We ran r2SCAN+rVV10 on C3H8N10O4 (space group P-1, #2) and found that its formation energy from the elements is -0.07 eV atom⁻¹.
We ran r2SCAN+rVV10 on C11H18N2O3S2 (space group P-1) and found that its formation energy from the elements is -0.25 eV atom⁻¹.
When tetragonal WSi2 is calculated with rev-vdW-DF2, the formation energy from the elements is -0.31 eV atom⁻¹. In experiments on WSi2 (I4/mmm), the formation enthalpy is -22 kcal/mol, or -0.318 eV/atom (C11 tetragonal).
We ran r2SCAN+rVV10 on Ba3InSb3 (space group Cmce) and found that its formation energy from the elements is -1.12 eV atom⁻¹.
We ran r2SCAN+U on KBaPuBr6 (space group P42nm, #102) and found that its formation energy from the elements is -2.14 eV atom⁻¹.
We ran r2SCAN+rVV10 on Ag2Bi2US6 (space group C2/m, #12) and found that its formation energy from the elements is -0.70 eV atom⁻¹.
We ran r2SCAN+rVV10 on a random alloy of BaAgBi0.5P0.5 (space group P63/mmc, #194) and found that its formation energy from the elements is -0.81 eV atom⁻¹.
When La2YMg2 (space group I4/mmm, #139) is calculated with PBEsol, the formation energy from the elements is -0.06 eV atom⁻¹.